Calculated properties

Compound; Symmetry; Method; Result
monoclinic Ag1 Au3 Sb1; C2/c, monoclinic; HSE06; "unit cell volume (Z = 4) 380.3 Å³; volume per atom 19.02 Å³"
tetragonal Au2 Ge2 Sm1; I4/mmm, tetragonal; PBEsol; unit cell volume (Z = 2) 196.6 Å³
monoclinic Na1 S5 Tl1; Cm, monoclinic; r2SCAN; "volume of the conventional unit cell 354.2 Å³; number of formula units Z 2; volume per atom 25.30 Å³"
CsCl-type SiCo; -; LDA; cell volume (2 atoms) 20.45 Å³
hexagonal C2 Ga1 Sn1 Zr4; P-6m2, hexagonal; PBEsol; "cell volume 136.7 Å³; number of formula units Z 1"
tetragonal Cl1 F1 Li2; P4/mmm, tetragonal; PBEsol+D3(BJ); "cell volume V 48.91 Å³; number of formula units Z 1"
orthorhombic Ir1 Mo1 Ru5 W1; Amm2, orthorhombic; PBEsol; cell volume V (Z = 2) 221.8 Å³
monoclinic C5 Ti4 W1; C2/m, monoclinic; r2SCAN; "volume of the unit cell (Z = 2) 202.6 Å³; volume per atom 10.13 Å³"
trigonal Br3 Cd1 Cl3 Cs2 Zn1; P3m1, trigonal; PET-OMAD-S (machine-learned potential); "conventional cell volume 307.3 Å³; number of atoms in the cell 10"
cubic In3 N4 Sc1; P-43m, cubic; r2SCAN; "unit cell volume 122.4 Å³; number of formula units Z 1"
orthorhombic Ag1 Ba1 S2; Cmcm, orthorhombic; r²SCAN+rVV10; "conventional cell volume (Z = 4) 415.9 Å³; volume per atom 25.99 Å³"
trigonal Hg1 Mn1 Te2; P-3m1, trigonal; r2SCAN; "volume of the unit cell 117.0 Å³; number of atoms in the cell 4"
orthorhombic Ge1 Hf1 Ru1; Pnma, orthorhombic; PBEsol; conventional cell volume (12 atoms) 193.8 Å³
KCdCl2Br; P4/mmm; PET-MAD-S 1.6 (machine-learned potential); "unit cell volume 148.1 Å³; number of atoms in the cell 5"
monoclinic Ge1 Ni3 S2 Se2; C2, monoclinic; r2SCAN; cell volume V (Z = 2) 297.9 Å³
orthorhombic Ir1 Ni1 O6 W1; Cmm2, orthorhombic; r2SCAN; "unit-cell volume 384.1 Å³; number of formula units Z 4"
orthorhombic Ge1 S1 Se1 Sn1; Pmc2_1, orthorhombic; rev-vdW-DF2; "unit cell volume 191.6 Å³; number of formula units Z 2"
BaSi4O9; P-6c2; r2SCAN; "volume of the unit cell 344.1 Å³; number of formula units Z 2"
tetragonal Hg1 Mg1 S4 Zn2; I-42m, tetragonal; r2SCAN; cell volume (16 atoms) 348.4 Å³
triclinic As6 Ge3 Mg4 P2 Si1; P1, triclinic; r2SCAN; volume of the unit cell (16 atoms) 377.9 Å³
triclinic Hf1 Se4 Ta1; P-1, triclinic; r²SCAN+rVV10; "unit cell volume 141.4 Å³; number of formula units Z 1"
tetragonal Ir1 O4 Ru1; I4_1md, tetragonal; vdW-DF3-opt2; conventional cell volume (Z = 4) 254.8 Å³
monoclinic Al8 Ga1 In1 P8 Sb2; C2, monoclinic; PET-OMAD-S+D3(BJ) (machine-learned potential); "volume of the conventional unit cell 869.8 Å³; number of atoms in the cell 40"
hexagonal Al2 V1; P6/mmm, hexagonal; PBEsol; "unit cell volume 43.20 Å³; number of atoms in the cell 3"